| Formula | Space group | Theory | Threshold energy for strong absorption (10 per micrometer) [eV] | Power reflection coefficient at 589 nm [%] | Real refractive index (589 nm) | k at 589 nm | Real refractive index (193 nm) | k at 193 nm |
|---|---|---|---|---|---|---|---|---|
| Ag3NbSe3Te | R3m | TASK | 2.354 | 24.15 | 2.930 | 0.070 | 1.845 | 0.751 |